DFT results

Q: What does r2SCAN meta-GGA give for copper beryllium gallium selenide (CuBeGaSe$_3$) in Cm (at 300 K)?
A: The lattice heat conductivity is 11 W m⁻¹ K⁻¹, the isotopically pure lattice thermal conductivity is 11 W m⁻¹ K⁻¹, the κ$_{ph}$ with boundary scattering for 100 nm grains is 4.5 W m⁻¹ K⁻¹, the lattice thermal diffusivity is 5.8 mm²/s, the constant-volume heat capacity is 1.85 MJ/(m³ K) and the heat-capacity-weighted relative anharmonic linewidth (% of phonon frequency) is 1.3.

Task: estimate the r2SCAN meta-GGA result for lithium iron nitride (Li$_3$FeN$_2$) in Ibam (at 600 K).
Answer: lattice heat conductivity 5.9 W m⁻¹ K⁻¹, isotopically pure lattice thermal conductivity 6.0 W m⁻¹ K⁻¹, κ$_{ph}$ with boundary scattering for 100 nm grains 5.3 W m⁻¹ K⁻¹, lattice thermal diffusivity 1.4 mm²/s, constant-volume heat capacity 4.14 MJ/(m³ K) and heat-capacity-weighted relative anharmonic linewidth (% of phonon frequency) 7.1

Q: What does r2SCAN+rVV10 give for Th$_3$Bi$_4$ intermetallic in I$\bar{4}$3d (at 600 K)?
A: The lattice heat conductivity is 1.2 W m⁻¹ K⁻¹, the isotopically pure lattice thermal conductivity is 1.2 W m⁻¹ K⁻¹, the κ$_{ph}$ with boundary scattering for 100 nm grains is 1.1 W m⁻¹ K⁻¹, the lattice thermal diffusivity is 0.96 mm²/s, the constant-volume heat capacity is 1.30 MJ/(m³ K) and the heat-capacity-weighted relative anharmonic linewidth (% of phonon frequency) is 1.8.

Task: estimate the r2SCAN meta-GGA result for La$_3$WO$_9$B in P6$_3$ (at 300 K).
Answer: lattice heat conductivity 1.4 W m⁻¹ K⁻¹, isotopically pure lattice thermal conductivity 1.5 W m⁻¹ K⁻¹, κ$_{ph}$ with boundary scattering for 100 nm grains 1.2 W m⁻¹ K⁻¹, lattice thermal diffusivity 0.63 mm²/s, constant-volume heat capacity 2.27 MJ/(m³ K) and heat-capacity-weighted relative anharmonic linewidth (% of phonon frequency) 3.6

Task: estimate the r2SCAN+rVV10 result for MgSb$_2$F$_{12}$ in C2 (at 300 K).
Answer: lattice thermal conductivity along the a axis 2.3 W m⁻¹ K⁻¹

Task: estimate the r2SCAN meta-GGA result for CaZrAs$_2$O$_8$ in I$\bar{4}$m2 (at 300 K).
Answer: lattice thermal conductivity along the a axis 7.7 W m⁻¹ K⁻¹, lattice thermal conductivity along the b axis 7.7 W m⁻¹ K⁻¹ and c-axis lattice thermal conductivity 12 W m⁻¹ K⁻¹

Q: What does r2SCAN+rVV10 give for calcium tin sulfide (Ca$_2$SnS$_4$) in Cmmm (at 300 K)?
A: The lattice thermal conductivity along the a axis is 5.3 W m⁻¹ K⁻¹, the lattice thermal conductivity along the b axis is 4.9 W m⁻¹ K⁻¹ and the c-axis lattice thermal conductivity is 9.2 W m⁻¹ K⁻¹.

Q: What does r2SCAN meta-GGA give for ZnCaOS in Cmc2$_1$ (at 600 K)?
A: The lattice heat conductivity is 3.3 W m⁻¹ K⁻¹, the isotopically pure lattice thermal conductivity is 3.3 W m⁻¹ K⁻¹, the κ$_{ph}$ with boundary scattering for 100 nm grains is 2.4 W m⁻¹ K⁻¹, the lattice thermal diffusivity is 1.5 mm²/s, the constant-volume heat capacity is 2.27 MJ/(m³ K) and the heat-capacity-weighted relative anharmonic linewidth (% of phonon frequency) is 3.6.

Q: What does r2SCAN meta-GGA give for MgLa$_2$GeO$_6$ in R$\bar{3}$ (at 600 K)?
A: The lattice thermal conductivity along the a axis is 1.7 W m⁻¹ K⁻¹, the lattice thermal conductivity along the b axis is 1.7 W m⁻¹ K⁻¹ and the c-axis lattice thermal conductivity is 2.0 W m⁻¹ K⁻¹.

Q: What does r2SCAN+rVV10 give for NbOF$_3$ in Cmcm (at 300 K)?
A: The lattice thermal conductivity along the a axis is 1.3 W m⁻¹ K⁻¹, the lattice thermal conductivity along the b axis is 5.5 W m⁻¹ K⁻¹ and the c-axis lattice thermal conductivity is 7.0 W m⁻¹ K⁻¹.

Q: What does r2SCAN+rVV10 give for chalcopyrite GaCuTe$_2$ (at 600 K)?
A: The lattice heat conductivity is 5.6 W m⁻¹ K⁻¹, the isotopically pure lattice thermal conductivity is 5.6 W m⁻¹ K⁻¹, the κ$_{ph}$ with boundary scattering for 100 nm grains is 3.1 W m⁻¹ K⁻¹, the lattice thermal diffusivity is 3.7 mm²/s, the constant-volume heat capacity is 1.52 MJ/(m³ K) and the heat-capacity-weighted relative anharmonic linewidth (% of phonon frequency) is 3.0.

Task: estimate the r2SCAN+rVV10 result for ordered Cu$_3$Ta$_{0.5}$Nb$_{0.5}$Te$_4$ in P$\bar{4}$m2 (at 600 K).
Answer: lattice heat conductivity 2.3 W m⁻¹ K⁻¹, isotopically pure lattice thermal conductivity 2.4 W m⁻¹ K⁻¹, κ$_{ph}$ with boundary scattering for 100 nm grains 1.5 W m⁻¹ K⁻¹, lattice thermal diffusivity 1.5 mm²/s, constant-volume heat capacity 1.59 MJ/(m³ K) and heat-capacity-weighted relative anharmonic linewidth (% of phonon frequency) 3.4